Formula  Space group  Theory  Remark  Result
SnRb  C2/c, #15  r2SCAN  -  unit cell volume (32 atoms) 1413 Å³; volume per atom 44.15 Å³
ZnCu₂Ti  F4̄3m, #216  PBEsol  -  unit cell volume (Z = 4) 205.8 Å³; volume per atom 12.86 Å³
MgLiCsCl₄  P6₃, #173  r2SCAN  -  unit cell volume (Z = 6) 1366 Å³
HgAg₂GeS₂Te₂  Fmm2, #42  PBEsol  -  unit cell volume (32 atoms) 853.2 Å³; volume per atom 26.66 Å³
SnPd₅Mg₂Si₂  P4/mbm, #127  r2SCAN  -  unit cell volume 326.2 Å³; number of formula units Z 2
GaAlTi₆N₂  Amm2, #38  r2SCAN  -  unit cell volume 274.3 Å³; number of formula units Z 2; volume per atom 13.72 Å³
Nd₄O₄Se₃  Amm2, #38  r2SCAN  -  unit cell volume 442.0 Å³; number of formula units Z 2
CdMgB₄  Cm, #8  r2SCAN  -  unit cell volume 495.1 Å³; number of formula units Z 8
SnPr₂I₂  P3̄m1, #164  r2SCAN+rVV10  -  unit cell volume (Z = 1) 193.3 Å³; volume per atom 38.66 Å³
YCu9Ga2  I41/amd  r2SCAN  -  unit cell volume (48 atoms) 652.3 Å³
BeSiP2  Pmn21  r2SCAN  -  unit cell volume 133.8 Å³; number of atoms in the cell 8
BiSI  Pnma  PBEsol  doubtful: it relaxed to a cell whose proportions differ from the given one's by over 8%  unit cell volume (Z = 4) 359.9 Å³; volume per atom 30.00 Å³
InAlTe2  I4/mcm  SG4  -  unit cell volume 448.9 Å³; number of atoms in the cell 16; volume per atom 28.06 Å³
NbZrSrBaO₆  F4̄3m, #216  r2SCAN  -  unit cell volume 560.4 Å³; number of formula units Z 4; volume per atom 14.01 Å³
AlNiRu  Cmcm, #63  MACE-MPA-0 (machine-learned potential)  -  unit cell volume (12 atoms) 155.0 Å³; volume per atom 12.92 Å³
Zn₄KP₃  R3̄m, #166  HSE06  -  unit cell volume (hexagonal axes, 24 atoms) 488.0 Å³
TiGeO4  Pmmm  PET-MAD-S 1.6 (machine-learned potential)  -  unit cell volume 118.5 Å³; number of atoms in the cell 12; volume per atom 9.877 Å³
RhY₂Ge  P2₁/m, #11  r2SCAN  -  unit cell volume 178.6 Å³; number of atoms in the cell 8
Sc₂SiS  Cmcm, #63  r2SCAN  -  unit cell volume 286.6 Å³; number of formula units Z 4
MnGeS₄  C2/m, #12  r2SCAN+rVV10  -  unit cell volume (Z = 2) 227.5 Å³
SnGe₂Sb₂Se₆  R3m, #160  r2SCAN+rVV10  -  unit cell volume (hexagonal axes) 854.5 Å³; number of formula units Z 3; volume per atom 25.89 Å³
Cu₂RuW  P4/mmm, #123  MACE-MPA-0 (machine-learned potential)  -  unit cell volume (4 atoms) 53.94 Å³; volume per atom 13.49 Å³
InZnNi₂Pt₂Sc₂  P4̄m2, #115  r2SCAN  -  unit cell volume (Z = 1) 124.7 Å³
YNaSSe  R3m, #160  TPSS  -  unit cell volume (hexagonal axes, Z = 3) 292.0 Å³; volume per atom 24.33 Å³
CuNaRb₂Cl₆  P3̄m1, #164  r2SCAN+rVV10  -  unit cell volume 265.6 Å³; number of atoms in the cell 10
C15 Pd₂Ca  Fd3̄m, #227  PBE  -  unit cell volume (Z = 8) 463.8 Å³; volume per atom 19.32 Å³
AgAu₃Sc₂  P4mm, #99  MACE-MPA-0 (machine-learned potential)  -  unit cell volume (6 atoms) 113.2 Å³; volume per atom 18.87 Å³
MoO₂Br₂  Cc, #9  r2SCAN+D4  -  unit cell volume 454.0 Å³; number of atoms in the cell 20
Al₂Ir₃Mn  P3̄m1, #164  HISS  -  unit cell volume (6 atoms) 81.10 Å³; volume per atom 13.52 Å³
Zn₂Ir₂LaB  P4/mmm, #123  AM05  -  unit cell volume (6 atoms) 96.53 Å³; volume per atom 16.09 Å³
TiNbO₄  Cmmm, #65  SevenNet-l3i5 (machine-learned potential)  -  unit cell volume 137.8 Å³; number of atoms in the cell 12
MnNiO₂  Fd3̄m, #227  r2SCAN+U  -  unit cell volume 638.1 Å³; number of atoms in the cell 64